- CoSn-type InNi: r²SCAN formation energy relative to the convex hull 0.0 meV/atom, cohesive energy (E_coh) 3.75 eV/atom, density of states at the Fermi energy 0.42 per eV per atom, γ_band 1.98 mJ/(mol K²), mass per unit volume 8.46 g/cm³
- Sc4Ru5Ga (space group P4/mmm): r²SCAN formation energy relative to the convex hull 31 meV/atom, cohesive energy (E_coh) 5.56 eV/atom, density of states at the Fermi energy 0.83 per eV per atom, γ_band 19.6 mJ/(mol K²), mass per unit volume 7.97 g/cm³
- Zn3PdZr12 (space group P4/mmm): r²SCAN formation energy relative to the convex hull 82 meV/atom, cohesive energy (E_coh) 4.93 eV/atom, density of states at the Fermi energy 0.95 per eV per atom, γ_band 35.8 mJ/(mol K²), mass per unit volume 7.09 g/cm³
- InRh2La2 (space group P4/mbm): r²SCAN formation energy relative to the convex hull 37 meV/atom, cohesive energy (E_coh) 5.01 eV/atom, density of states at the Fermi energy 0.56 per eV per atom, γ_band 6.65 mJ/(mol K²), mass per unit volume 8.50 g/cm³
- IrRuSr2Si2 (space group P-4m2): r²SCAN formation energy relative to the convex hull 0.0 meV/atom, cohesive energy (E_coh) 5.14 eV/atom, density of states at the Fermi energy 0.41 per eV per atom, γ_band 5.82 mJ/(mol K²), mass per unit volume 5.87 g/cm³, formation energy per atom including spin-orbit coupling -0.743 eV/atom
- ZnCa3Si2 (space group Pnma): r²SCAN formation energy relative to the convex hull 47 meV/atom, cohesive energy (E_coh) 3.33 eV/atom, density of states at the Fermi energy 0.32 per eV per atom, γ_band 4.56 mJ/(mol K²), mass per unit volume 2.68 g/cm³
- CuRhHf (space group Cmcm): r²SCAN formation energy relative to the convex hull 34 meV/atom, cohesive energy (E_coh) 5.83 eV/atom, density of states at the Fermi energy 0.62 per eV per atom, γ_band 4.35 mJ/(mol K²), mass per unit volume 12.08 g/cm³, formation energy per atom including spin-orbit coupling -0.603 eV/atom
- RhLa2Ge (space group Amm2): r²SCAN formation energy relative to the convex hull 71 meV/atom, cohesive energy (E_coh) 5.15 eV/atom, density of states at the Fermi energy 0.91 per eV per atom, γ_band 8.56 mJ/(mol K²), mass per unit volume 7.40 g/cm³